Simulation summary

Calculations on hafnium zirconium carbide (HfZr5C4) (C2/m) with r2SCAN yield a cell volume V of 310.5 Å³ and a number of formula units Z of 2.